AMSET (on r2SCAN's bands) predicts that monazite-type CaSO4 (P21/c) has an electron drift mobility in the photodiode of 22.4 cm2/V·s and a μ_p in the photodiode of 0.7 cm2/V·s.
AMSET (on r2SCAN's bands) predicts that orthorhombic HgZn₂Te₃ (No. 44) (wavelength: 670, thickness: 2500, diameter: 30, bias: 5, gap: HSE06, bands: semilocal) has an electron drift mobility in the photodiode of 1000.3 cm2/V·s and a μ_p in the photodiode of 55.9 cm2/V·s.
AMSET (on HSE06's bands) predicts that chalcopyrite ZnGeAs₂ (wavelength: 850, thickness: 800, diameter: 10, bias: 2.8, gap: HSE06, bands: hse06) has an electron drift mobility in the photodiode of 10293.2 cm2/V·s and a μ_p in the photodiode of 678.2 cm2/V·s.